Simulation summary

r2SCAN gives AlVN2 (space group P63/mmc) a unit cell volume (Z = 2) of 66.32 Å³ and a volume per atom of 8.290 Å³.
GFN1-xTB (tight binding) predicts that titanium(IV) oxide (space group No. 152) has a unit cell volume (Z = 3) of 153.2 Å³.
PET-MAD-S 1.6 (machine-learned potential) gives Cd₄Se₃Te (space group No. 156) a unit cell volume of 243.0 Å³ and a number of formula units Z of 1.
r2SCAN gives BePt (space group No. 198) a unit cell volume of 94.56 Å³ and a number of atoms in the cell of 8.
r²SCAN+U+rVV10 predicts that BiCo₂GaO₅ (space group No. 14) has a unit cell volume (36 atoms) of 471.2 Å³ and a volume per atom of 13.09 Å³.
HSE06 gives palmierite-type tristrontium phosphate a unit cell volume (hexagonal axes) of 501.9 Å³ and a number of formula units Z of 3.
r2SCAN predicts that Cl₃HgILi₂ (space group No. 1) has a unit cell volume (7 atoms) of 196.8 Å³.
EAM (force field) gives Fe₈Ni₃Pt (space group No. 164) a unit cell volume of 140.1 Å³, a number of formula units Z of 1 and a volume per atom of 11.67 Å³.
r2SCAN predicts that AuLaTe₂ (space group No. 58) has a unit cell volume of 280.9 Å³ and a number of formula units Z of 2.
PBEsol gives FePt₄Zr (space group No. 216) a unit cell volume of 392.7 Å³, a number of formula units Z of 4 and a volume per atom of 16.36 Å³.
r2SCAN gives AuGaSe₂ (space group No. 122) a unit cell volume of 392.7 Å³ and a number of atoms in the cell of 16.
optB86b-vdW predicts that Sr2Co2O5 (space group Ima2) has a unit cell volume (Z = 4) of 464.8 Å³ and a volume per atom of 12.91 Å³.
PBEsol predicts that PbSiS4 (space group I-4) has a unit cell volume of 305.0 Å³ and a number of formula units Z of 2.
PBEsol gives AsBa₂BiCu₂ (space group No. 51) a unit cell volume of 326.5 Å³ and a number of formula units Z of 2.
PET-OMAD-S (machine-learned potential) gives AsGaIn₂P₂ (space group No. 156) a unit cell volume (6 atoms) of 147.2 Å³.
r2SCAN gives Ca₂CuSn (space group No. 123) a unit cell volume of 99.68 Å³, a number of atoms in the cell of 4 and a volume per atom of 24.92 Å³.
PET-OMAD-S (machine-learned potential) predicts that BBe₂CsF₂O₃ (space group No. 155) has a unit cell volume (hexagonal axes) of 365.2 Å³, a number of atoms in the cell of 27 and a volume per atom of 13.53 Å³.
HSE06 gives Ag₂O₄PTl (space group No. 121) a unit cell volume (16 atoms) of 244.5 Å³.
HSE06 predicts that FeLuSi (space group No. 129) has a unit cell volume of 99.63 Å³ and a number of formula units Z of 2.
r²SCAN+rVV10 predicts that Br₆CaKSm (space group No. 163) has a unit cell volume of 647.1 Å³, a number of formula units Z of 2 and a volume per atom of 35.95 Å³.
PET-OMAD-S (machine-learned potential) predicts that C₆Si₅Zr (space group No. 156) has a unit cell volume (Z = 1) of 135.1 Å³ and a volume per atom of 11.26 Å³.
PBE predicts that AgAl₃ (space group No. 194) has a unit cell volume (Z = 2) of 148.0 Å³ and a volume per atom of 18.50 Å³.
r²SCAN+D3(BJ)-ATM gives S₈Sn₂WZr (space group No. 12) a unit cell volume of 553.0 Å³, a number of formula units Z of 2 and a volume per atom of 23.04 Å³.
r2SCAN gives SrSnO3 (space group R-3c) a unit cell volume (hexagonal axes, Z = 6) of 396.9 Å³.
r2SCAN gives H₆Na₃Rh (space group No. 14) a unit cell volume (20 atoms) of 212.4 Å³ and a volume per atom of 10.62 Å³.
rVV10 predicts that NiO₄Pt (space group No. 12) has a unit cell volume of 132.6 Å³ and a number of atoms in the cell of 12.
PBEsol predicts that ScAu2 (space group I4/mmm) has a unit cell volume (6 atoms) of 107.7 Å³ and a volume per atom of 17.94 Å³.
r2SCAN gives Ga₃NiY₄ (space group No. 25) a unit cell volume of 183.8 Å³ and a number of atoms in the cell of 8.
PBEsol gives Ni₃PtRu₄ (space group No. 123) a unit cell volume of 99.96 Å³ and a number of formula units Z of 1.
r2SCAN predicts that Ni7Ge4 (space group Imm2) has a unit cell volume (Z = 2) of 264.9 Å³.
MACE-MPA-0 (machine-learned potential) gives MgO2 (space group Pa-3) a unit cell volume of 118.5 Å³ and a number of formula units Z of 4.
r²SCAN+rVV10 predicts that C14 Ir₂Mg has a unit cell volume of 192.4 Å³ and a number of atoms in the cell of 12.